Crystal & Symmetry & Case & Method & 50% thermal conductivity accumulation frequency [cm^-1] & 90% thermal conductivity accumulation frequency [cm^-1] \\
\hline
Zn2GaCr3Te8 & R-3m & at 600 K & r2SCAN+rVV10 & 31 & 78 \\
PtP$_{2}$O$_{6}$ & #53 & 600 K & r2SCAN & 65 & 197 \\